Calculated properties

LaV2Si2C in P4/mmm
functional: PBEsol+DMFT
electronic heat capacity coefficient γ: 11.814 mJ/(mol K²)

Mn$_2$Fe(001) surface in C2/m, 11.2 Å film
functional: PBEsol+DMFT
electronic heat capacity coefficient γ: 17.163 mJ/(mol K²)

LaCo$_{12}$ in I4/mmm
functional: PBEsol+DMFT
electronic heat capacity coefficient γ: 286.4 mJ/(mol K²)

Ti$_3$C$_2$Al in P6$_3$/mmc
functional: PBEsol+DMFT
electronic heat capacity coefficient γ: 4.584 mJ/(mol K²)
experimental value: Sommerfeld coefficient = 4.5 mJ/(mol K²) (MAX phase, low-temperature heat capacity)

Sc$_4$CoZnAlGa in R3m
functional: PBEsol+DMFT
electronic heat capacity coefficient γ: 19.144 mJ/(mol K²)

TiAg8 in I4/mmm
functional: PBEsol+DMFT
electronic heat capacity coefficient γ: 28.755 mJ/(mol K²)

FeMn$_3$Ni$_3$ in R3m
functional: PBEsol+DMFT
electronic heat capacity coefficient γ: 39.067 mJ/(mol K²)

ScHfIrCo in F-43m
functional: PBEsol+DMFT
electronic heat capacity coefficient γ: 13.928 mJ/(mol K²)

NiPt2AgAl4 in Pmmm
functional: PBEsol+DMFT
electronic heat capacity coefficient γ: 5.672 mJ/(mol K²)

La$_4$Pd$_3$O$_8$ in I4/mmm
functional: PBEsol+DMFT
electronic heat capacity coefficient γ: 11.61 mJ/(mol K²)

Hf2Ir2Co2InGa in I-4
functional: PBEsol+DMFT
electronic heat capacity coefficient γ: 34.688 mJ/(mol K²)

HfFe$_6$Sn$_6$ in P6/mmm
functional: PBEsol+DMFT
remark: not the ground state
electronic heat capacity coefficient γ: 334.4 mJ/(mol K²)